cubic ZrH2
functional: CHGNet 0.3.0 (machine-learned potential)
unit cell volume: 112.1 Å³
number of atoms in the cell: 12
volume per atom: 9.341 Å³